First-principles data

According to DFT-PBEsol, hafnium titanium nitride (HfTiN) (Pmn21) has a cell volume V of 81.31 Å³ and a number of atoms in the cell of 6.
According to DFT-r2SCAN, tantalum oxide (TaO4) (P4/mcc) has a unit-cell volume of 105.3 Å³, a number of atoms in the cell of 10 and a volume per atom of 10.53 Å³.
At the rigid-ion Morse (force field) level, SrCaZr2O6 (P4/mmm) shows a unit-cell volume of 142.0 Å³, a number of formula units Z of 1 and a volume per atom of 14.20 Å³.
At the DFT-HSE06 level, the Lu-Pd compound LuPd (Cmcm) shows a cell volume V (Z = 4) of 169.8 Å³ and a volume per atom of 21.22 Å³.
According to HSE06+D3, samarium sulfide (Sm2S3) (Pnma) has a cell volume of 435.4 Å³, a number of formula units Z of 4 and a volume per atom of 21.77 Å³.
At the LAK level, the Mg-Pd-Sn compound MgPd2Sn (Fm-3m) shows a unit cell volume (Z = 4) of 282.8 Å³.
At the mBEEF level, ordered Cd0.6Zn0.4S0.6Se0.4 (R3m) shows a unit cell volume (hexagonal axes) of 741.2 Å³, a number of atoms in the cell of 30 and a volume per atom of 24.71 Å³.
According to TM, the Mg-Pd-Zn compound Mg6Pd2Zn (P-3m1) has a conventional cell volume of 156.8 Å³ and a number of formula units Z of 1.
At the r2SCAN+rVV10 level, YSc3Te2 (C2/m) shows a conventional cell volume (24 atoms) of 618.0 Å³.
According to DFT-r2SCAN, Fe2Pt4Cu3 (C2/m) has a unit-cell volume of 242.8 Å³ and a number of formula units Z of 2.
According to DFT-r2SCAN, tantalum tungsten nitride (Ta3WN4) (P-6m2) has a conventional cell volume (8 atoms) of 84.99 Å³.
According to PET-MAD-S 1.6 (machine-learned potential), Zr2CN (Pnnm) has a volume of the unit cell of 100.6 Å³ and a number of atoms in the cell of 8.